Calculated properties

## Ag2GeTeS2 in Imm2
r2SCAN+rVV10 shifted to the HSE06 gap results
refractive index n_a at 589 nm: 3.59
refractive index for 589 nm light polarised parallel to the b-axis: 3.02
c-axis refractive index at 589 nm: 3.13

## KNaIn2Br6 in R3
r2SCAN+rVV10 shifted to the HSE06 gap results
refractive index for 589 nm light polarised normal to the c axis: 2.25
c-axis refractive index at 589 nm: 2.17

## Al2Bi2SrO7 in R32
r2SCAN shifted to the HSE06 gap results
refractive index for 589 nm light polarised normal to the c axis: 1.95
c-axis refractive index at 589 nm: 1.85

## AuZnCuO4 in Imma
r2SCAN shifted to the HSE06 gap results
refractive index n_a at 589 nm: 3.25
refractive index for 589 nm light polarised parallel to the b-axis: 3.35
c-axis refractive index at 589 nm: 2.72